Simulation summary

compound; space group; method; result
La3PtIn11; P4/mmm; r2SCAN; "imaginary dielectric function ε2 (interband only) at 3 eV 9.0; imaginary dielectric function ε2 (interband only) at 5 eV 7.7"
Ni2YCaSi4; No. 38; r2SCAN; "imaginary dielectric function ε2 (interband only) at 3 eV 12; imaginary dielectric function ε2 (interband only) at 5 eV 8.5"
Zn2YLaGe2; No. 194; r2SCAN; "imaginary dielectric function ε2 (interband only) at 0.5 eV 0.75; imaginary dielectric function ε2 (interband only) at 0.75 eV 8.5; imaginary dielectric function ε2 (interband only) at 1 eV 24; imaginary dielectric function ε2 (interband only) at 1.25 eV 22; imaginary dielectric function ε2 (interband only) at 1.5 eV 20; imaginary dielectric function ε2 (interband only) at 2 eV 24"
Pd4Pt5Al4; I4/m; r2SCAN; "imaginary dielectric function ε2 (interband only) at 0.5 eV 59; imaginary dielectric function ε2 (interband only) at 0.75 eV 67; imaginary dielectric function ε2 (interband only) at 1 eV 40; imaginary dielectric function ε2 (interband only) at 1.25 eV 31; imaginary dielectric function ε2 (interband only) at 1.5 eV 31; imaginary dielectric function ε2 (interband only) at 2 eV 20"
Co2Ir; P6/mmm; r2SCAN; "imaginary dielectric function ε2 (interband only) at 0.5 eV 22; imaginary dielectric function ε2 (interband only) at 0.75 eV 42; imaginary dielectric function ε2 (interband only) at 1 eV 51; imaginary dielectric function ε2 (interband only) at 1.25 eV 45; imaginary dielectric function ε2 (interband only) at 1.5 eV 38; imaginary dielectric function ε2 (interband only) at 2 eV 38"
TiPrGe; No. 129; r2SCAN; "imaginary dielectric function ε2 (interband only) at 0.5 eV 40; imaginary dielectric function ε2 (interband only) at 0.75 eV 30; imaginary dielectric function ε2 (interband only) at 1 eV 23; imaginary dielectric function ε2 (interband only) at 1.25 eV 18; imaginary dielectric function ε2 (interband only) at 1.5 eV 15; imaginary dielectric function ε2 (interband only) at 2 eV 17"
GaInCu; No. 131; r2SCAN; "imaginary dielectric function ε2 (interband only) at 3 eV 8.0; imaginary dielectric function ε2 (interband only) at 5 eV 4.9"
Al9Au2Sr3; No. 71; r2SCAN; "imaginary dielectric function ε2 (interband only) at 3 eV 14; imaginary dielectric function ε2 (interband only) at 5 eV 4.5"
Al12PdCa2; No. 125; r2SCAN; "imaginary dielectric function ε2 (interband only) at 0.5 eV 83; imaginary dielectric function ε2 (interband only) at 0.75 eV 49; imaginary dielectric function ε2 (interband only) at 1 eV 37; imaginary dielectric function ε2 (interband only) at 1.25 eV 30; imaginary dielectric function ε2 (interband only) at 1.5 eV 26; imaginary dielectric function ε2 (interband only) at 2 eV 28"
RhSc3C4; No. 71; r2SCAN; "imaginary dielectric function ε2 (interband only) at 0.5 eV 6.6; imaginary dielectric function ε2 (interband only) at 0.75 eV 6.9; imaginary dielectric function ε2 (interband only) at 1 eV 12; imaginary dielectric function ε2 (interband only) at 1.25 eV 14; imaginary dielectric function ε2 (interband only) at 1.5 eV 14; imaginary dielectric function ε2 (interband only) at 2 eV 18"
BaLaAu4; I-4m2; r2SCAN; "imaginary dielectric function ε2 (interband only) at 3 eV 6.1; imaginary dielectric function ε2 (interband only) at 5 eV 7.0"
Sn3PtPd2La3; No. 189; r2SCAN; "imaginary dielectric function ε2 (interband only) at 0.5 eV 14; imaginary dielectric function ε2 (interband only) at 0.75 eV 19; imaginary dielectric function ε2 (interband only) at 1 eV 28; imaginary dielectric function ε2 (interband only) at 1.25 eV 26; imaginary dielectric function ε2 (interband only) at 1.5 eV 29; imaginary dielectric function ε2 (interband only) at 2 eV 22"